Simulation summary

| Formula | Space group | Functional | Remark | Result |
|---|---|---|---|---|
| antifluorite K₂O | - | MACE-MPA-0 (machine-learned potential) | - | unit cell volume 276.1 Å³; number of formula units Z 4; volume per atom 23.01 Å³ |
| Mn₃Co₄Ge | I4/mmm | DFT (r2SCAN) | - | unit cell volume (Z = 2) 192.8 Å³; volume per atom 12.05 Å³ |
| BaZrNi₂Sb₂ | R3m | DFT-LDA | - | unit cell volume (hexagonal axes) 397.5 Å³; number of formula units Z 3; volume per atom 22.08 Å³ |
| orthorhombic LiGaS₂ | - | DFT (r2SCAN) | - | unit cell volume (Z = 4) 321.3 Å³ |
| HgZn₃S₃Se | P3m1 | DFT (PBEsol) | - | unit cell volume 171.1 Å³; number of formula units Z 1 |
| NaLi3Br4 | Pm-3m | DFT (PBEsol) | - | unit cell volume 172.8 Å³; number of formula units Z 1 |
| orthorhombic EuMnO₃ | - | BEEF-vdW | - | unit cell volume (Z = 4) 232.2 Å³ |
| K2Cu2SeTe | P-6m2 | WC | - | unit cell volume 156.1 Å³; number of formula units Z 1; volume per atom 26.01 Å³ |
| PtPdSi | I-4m2 | rSCAN | - | unit cell volume (6 atoms) 92.37 Å³ |
| Ta₄C₂PO₂ | P6₃/mmc | r2SCAN+rVV10 | - | unit cell volume 224.6 Å³; number of atoms in the cell 18 |
| Ca₂AgN | Cmcm | PET-OMAD-S (machine-learned potential) | - | unit cell volume 314.3 Å³; number of atoms in the cell 16 |
| FeRu₃CoNi₂ | Amm2 | DFT (PBEsol) | doubtful | unit cell volume 328.1 Å³; number of formula units Z 4 |